First-principles data

Within r2SCAN meta-GGA, TlAgV₂O₆ (C2/c) is found to have a single-crystal elastic constant C46 of -2.5 GPa.
Ca₂ZnAsP (Cmc2₁) was studied in r2SCAN meta-GGA, where its single-crystal elastic constant C11 equals 134 GPa, its single-crystal elastic constant C12 equals 38.0 GPa, its single-crystal elastic constant C13 equals 31.0 GPa, its single-crystal elastic constant C22 equals 95.1 GPa, its single-crystal elastic constant C23 equals 39.1 GPa and its single-crystal elastic constant C33 equals 64.2 GPa.